Computed values

| crystal | symmetry | system | theory | remark | result |
|---|---|---|---|---|---|
| tetranickel nitride | #221 | - | PBEsol+DMFT | - | largest lasting moment of a d shell in the paramagnet 0.797 μB; largest instantaneous moment of a d shell 1.070 μB |
| Th2HTe3 | Pnma | - | r2SCAN | - | calculated band gap 0.00 eV |
| inverse perovskite Ca$_3$SnO | - | $\mathrm{Ni_{Ca}}$ center | r²SCAN with HSE06 band edges | further charges may be stable | unpaired electrons (charge -1) 1; unpaired electrons (charge -2) 0.00 |
| Ti$_4$Cr | #87 | +1.5% isotropic strain within the (001) plane | r2SCAN | - | density of states within about 0.2 eV of the Fermi level 1.278 states/eV per atom; energy relative to the unstrained cell 4.643 meV/atom; mean in-plane stress, positive in tension 3.028 GPa |